Crystal & Symmetry & Functional & Atomic volume [A^3/atom] \\
\hline
W2GaSi3 & P4mm & SCAN & 14 \\